When KUSe4 in C2/m is calculated with r2SCAN+rVV10, the largest atomic moment is 1.31 μB, the magnetisation is 0.00 T and the lead of parallel spins over the best other order is -10 meV per magnetic atom.

When a neutral Be vacancy in ZnBe3Se4 in P-43m (Be-rich) is calculated with r2SCAN, the defect formation energy is 3.81 eV.

When La4IrPtI2 in P2/m is calculated with r2SCAN+rVV10, the absorption of a small sphere in water (400 to 700 nm) is 17 μm²/μm³ and the absorption of a small sphere in water (700 to 1350 nm) is 8.6 μm²/μm³.

We ran r2SCAN+rVV10 on glassy Ge28Si10As10Se52 (at.%) (remark: a learned potential made the glass) and found that its electronic dielectric constant is 8.08 and its static dielectric constant is 12.7.

We ran r2SCAN+rVV10 on Y3ScSb2 in Ibam and found that its field gradient Vzz (Sc) is 0.42 ×10²¹ V/m², its field gradient's asymmetry (Sc) is 0.81, its quadrupole coupling size (Sc) is 2.25 MHz, its highest NQR line (Sc) is 0.448 MHz, its field gradient Vzz (Sb) is 3.05 ×10²¹ V/m² and its field gradient's asymmetry (Sb) is 0.59.

When a dilute Sn impurity in hexagonal yttrium disilicide is calculated with r2SCAN (remark: it replaces Si), the heat of solution at saturation is 1.02 eV, the change of volume is 16.3 Å³ per solute atom and the strongest binding with a neighbouring vacancy is 0.90 eV.

We ran r2SCAN on RbCu(BF4)2 in R-3 and found that its volume is 13.4 Å³ per atom.

When LiInI4 in P21/c is calculated with r2SCAN+rVV10, the energy of formation is -0.86 eV per atom.

When platinum diselenide in Pbca is calculated with r2SCAN+rVV10, the bulk modulus is 45 GPa.

We ran r2SCAN on melt-quenched amorphous Co79Nb10P11 (at.%) (remark: a learned potential made the glass) and found that its density is 8.493 g/cm³, its mean coordination is 12.435, its mean bond length is 2.544 Å and its formation energy is -0.047 eV/atom.

We ran r2SCAN on Ti5Sn3B in P63/mcm and found that its reflectance (450 nm) is 46 %, its reflectance (550 nm) is 50 %, its reflectance (633 nm) is 55 % and its reflectance (650 nm) is 56 %.

When a (101) slab of Ba3TiS5 in I4/mcm (outermost layer half a plane of S, subsurface Ba, from the bulk band edges) is calculated with HSE06, the surface ionization energy is 5.55 eV.